tetragonal GaLa₄Mg₂N₂Tl (#139) / optPBE-vdW / unit cell volume 472.8 Å³ / number of atoms in the cell 20
trigonal AuNiSb₂ (#164) / r2SCAN / unit cell volume (4 atoms) 81.44 Å³
orthorhombic O₈SiSn₃ (#65) / MACE-MPA-0+D3(BJ) (machine-learned potential) / unit cell volume 267.0 Å³ / number of formula units Z 2
orthorhombic AsIn₃P₂ (#44) / GFN1-xTB (tight binding) / unit cell volume 324.1 Å³ / number of formula units Z 2